Computed values

* Au<sub>2</sub>ZnIn<sub>2</sub>Se<sub>4</sub>S (Cm): DFT (r2SCAN) (remark: doubtful: this method may have relaxed the cell to another structure than the given one) unit-cell volume (20 atoms) 519.5 Å³, volume per atom 25.98 Å³